Simulation summary

Formula & Space group & Theory & Remark & Result \\
\hline
In6AlN7 & I-4m2 & DFT-PBEsol & - & volume of the unit cell 410.7 Å³; number of atoms in the cell 28 \\
InAlN2 & P3m1 & MACE-MPA-0+D3(BJ) (machine-learned potential) & - & conventional cell volume 51.47 Å³; number of formula units Z 1 \\
YIn5O9 & Cm & DFT-PBEsol & - & volume of the conventional unit cell 374.6 Å³; number of formula units Z 2; volume per atom 12.49 Å³ \\
AgAuBr2Cl2 & P-1 & rVV10 & - & unit cell volume (12 atoms) 315.0 Å³ \\
AuZn3 & P63/mmc & DFT-PBEsol & - & conventional cell volume (Z = 2) 116.6 Å³ \\
Ag12Al5Sn & P-62m & MACE-MPA-0 (machine-learned potential) & - & cell volume 313.8 Å³; number of formula units Z 1 \\
TbTh3 & Pm-3m & DFT (r2SCAN) & - & unit cell volume 128.3 Å³; number of formula units Z 1 \\
TlCl2 & I4_1/a & r2SCAN+rVV10 & - & volume of the unit cell 732.7 Å³; number of formula units Z 8 \\
Co2CuAl2 & Cm & EAM (force field) & doubtful: it relaxed to a cell whose proportions differ from the given one's by over 8% & unit-cell volume (10 atoms) 133.4 Å³ \\
Al6As5N & P31m & DFT (r2SCAN) & - & cell volume (Z = 1) 241.6 Å³ \\
TbHf3FeZn11 & P4mm & DFT-PBE & - & cell volume (16 atoms) 272.3 Å³ \\
YbTaO4 & P2/c & DFT (r2SCAN) & - & volume of the conventional unit cell (12 atoms) 142.7 Å³ \\
Pt2Cu3Al2 & R3m & DFT-PBEsol & - & conventional cell volume (hexagonal axes) 283.6 Å³; number of formula units Z 3 \\
GeSi3 & Pmn2_1 & PET-OMAD-S (machine-learned potential) & - & conventional cell volume 164.8 Å³; number of formula units Z 2; volume per atom 20.60 Å³ \\
Sn2SSe & R-3m & PET-OMAD-S (machine-learned potential) & - & cell volume V (hexagonal axes) 299.1 Å³; number of formula units Z 3 \\
Ba2YAlTe5 & Cmc2_1 & DFT (r2SCAN) & - & unit cell volume 1311 Å³; number of atoms in the cell 36 \\
AuCuAl2Te4 & I-42m & r2SCAN+SOC & - & unit cell volume (Z = 2) 457.6 Å³ \\
AuSnP & C2 & DFT-PBEsol & - & unit-cell volume 266.3 Å³; number of formula units Z 4 \\
LiMgCl2Br & P2_1/m & DFT (r2SCAN) & - & cell volume 225.3 Å³; number of atoms in the cell 10; volume per atom 22.53 Å³ \\
CaGaN & P4_2/mmc & SCAN+rVV10 & - & volume of the conventional unit cell (6 atoms) 100.4 Å³ \\
LuGaO3 & R3c & DFT (r2SCAN) & - & volume of the conventional unit cell (hexagonal axes) 334.8 Å³; number of formula units Z 6 \\
Sr2WMoO6 & Fm-3m & DFT (r2SCAN) & - & unit cell volume 513.1 Å³; number of formula units Z 4 \\
CuCoS2 & P-6m2 & PBE+D3(BJ) & - & cell volume V (12 atoms) 189.3 Å³; volume per atom 15.78 Å³ \\
Ba2NbO2F4 & I4/mmm & r2SCAN+rVV10 & - & cell volume (Z = 2) 266.2 Å³ \\
Mg3ZnO4 & R-3m & MACE-MPA-0 (machine-learned potential) & - & unit cell volume (hexagonal axes) 234.6 Å³; number of formula units Z 3 \\
La2AgAuO6 & Pm & vdW-DF3-opt2 & - & cell volume V 150.5 Å³; number of atoms in the cell 10; volume per atom 15.05 Å³ \\
TiV2O4 & C2/m & hybrid DFT (HSE06) & - & volume of the unit cell 146.0 Å³; number of formula units Z 2 \\
NiIn2 & P-3m1 & MACE-MPA-0 (machine-learned potential) & - & volume of the conventional unit cell 60.98 Å³; number of atoms in the cell 3 \\
Nd2O3 & R-3c & hybrid DFT (HSE06) & - & conventional cell volume (hexagonal axes) 498.9 Å³; number of atoms in the cell 30 \\
KN3 & R-3m & AM05 & - & unit cell volume (hexagonal axes) 253.1 Å³; number of atoms in the cell 12 \\
Nd(BF4)3 & P63/m & DFT (r2SCAN) & - & unit cell volume (Z = 2) 407.0 Å³ \\
Rb2KCu3AsP & R3m & DFT (r2SCAN) & - & conventional cell volume (hexagonal axes) 623.4 Å³; number of atoms in the cell 24 \\